Cl1 H2 Sc1 (P6/mmm, hexagonal), (11-20) surface, t_film = 7.1 Å
functional: PBE
z_max − z_min of the slab's atomic positions: 6.205 Å
minimum distance between any two atoms: 1.910 Å

CaGaGeH (P3m1), (11-20) surface, 4.2 Å film
functional: r2SCAN
z_max − z_min of the slab's atomic positions: 4.203 Å
minimum distance between any two atoms: 1.651 Å